- FePt₂Mn in Pmmm, no. 47: PBEsol+SOC (remark: not the ground state) net magnetic moment 6.89 μB per formula unit
- HgPt₂I₆ in C2/m, no. 12: r²SCAN+rVV10 magnetic moment 0.00 μB per formula unit
- MgVO₂ in R3̄m, no. 166: HSE06 magnetic moment per formula unit 0.00 μB
- CrMoSi₄C₆ in P3m1, no. 156: LAK (remark: another spin order may be lower) magnetic moment 2.08 μB per formula unit
- LiOsF₆ in P312, no. 149: PBEsol (remark: another spin order may be lower) net magnetisation per formula unit 3.00 μB
- BaSi₂S₅ in Fd3̄m, no. 227: r2SCAN total spin moment 0.00 μB per formula unit
- CaMnSn in P4/nmm, no. 129: optPBE-vdW total spin moment per formula unit 0.00 μB
- Sr₂SmMgN₃ in P2₁, no. 4: r2SCAN (remark: 4f moments left out) net moment 0.00 μB/formula unit
- Y₇Co₆Al₅ in Pmn2₁, no. 31: r2SCAN net magnetic moment 0.00 μB per formula unit
- ZrTi in P6̄m2, no. 187: r2SCAN magnetic moment 0.00 μB/formula unit
- FeCu7 in I4/mmm: HSEsol (remark: another spin order may be lower) total spin moment per formula unit 3.38 μB
- Cu₅Te₂ in R3̄m, no. 166: rev-vdW-DF2 total spin moment per formula unit 0.00 μB
- MnAu₆Zn in C2/m, no. 12: PBEsol (remark: other calculations of this phase find no net moment) net moment per formula unit 4.14 μB
- CrIr5As in P4/mmm: WC (remark: another spin order may be lower) net moment per formula unit 0.76 μB
- Y₂VFeO₂Se₄ in C2/m, no. 12: HISS (remark: doubtful: the cell isn't fully relaxed; another spin order may be lower) total spin moment per formula unit 3.0 μB
- Na2MoWIn4F12 in I4/mmm: PBEsol (remark: doubtful: two programs disagree under PBEsol; another spin order may be lower) net magnetic moment 1.51 μB per formula unit
- Zn₅Ga in P6̄m2, no. 187: r2SCAN magnetic moment 0.00 μB per formula unit
- ZrIrFe in Imma: PBEsol (remark: other calculations of this phase find no net moment) net magnetic moment 1.80 μB per formula unit
- B27 iron monoboride: r2SCAN total magnetic moment 1.84 μB per formula unit
- Sc₂Fe₄Co₇ in R3̄m, no. 166: PBE magnetic moment 19.36 μB/formula unit
- La₂C₂I in C2/m, no. 12: r²SCAN+rVV10 net magnetisation per formula unit 0.00 μB
- Hf₂V₂CN₃ in Pmm2, no. 25: OFR2 (remark: another spin order may be lower) total spin moment 1.45 μB per formula unit
- Rh₃Co₄Ag in Cm, no. 8: PBEsol (remark: another spin order may be lower) total spin moment per formula unit 7.92 μB
- LaCuTa₂O₇Br in P4/mmm, no. 123: r²SCAN+U net magnetic moment 0.00 μB per formula unit
- C₁₄H₂₄N₂NiO₁₅P₄ in C2/c, no. 15: mBEEF (remark: another spin order may be lower) total spin moment 2.00 μB/formula unit
- Na₃Fe₂S₄ in Cm, no. 8: r2SCAN net moment per formula unit 0.00 μB
- rocksalt gadolinium monoxide: PBE total spin moment per formula unit 0.00 μB
- Cs2Li2Ge4Ta2O15 in R32: r2SCAN magnetic moment 0.00 μB/formula unit
- RbKP₃ in Fmmm, no. 69: r2SCAN net magnetic moment 0.00 μB/formula unit
- potassium tetrafluorocuprate(II) in Cmce, no. 64: r2SCAN (remark: the magnetic order is undecided) total spin moment per formula unit 1.00 μB
- BaPtGe in P213: PBE total magnetic moment 0.00 μB per formula unit
- V₂CrO₆ in I4̄2m, no. 121: PBE (remark: another spin order may be lower) magnetic moment per formula unit 4.00 μB